NaBa4Sb3O12 (Im-3m) by r²SCAN => magnetic moment 0.00 μB/formula unit
tetragonal lithium calcium orthosilicate (Li2CaSiO4) (No. 121) by r²SCANh => magnetic moment 0.00 μB/formula unit
tetragonal Na7Ba8AgTe8F8 (No. 111) by r²SCAN+rVV10 => magnetic moment per formula unit 0.00 μB
kirschsteinite (CaFeSiO4) by r²SCAN+U => total magnetic moment 0.00 μB per formula unit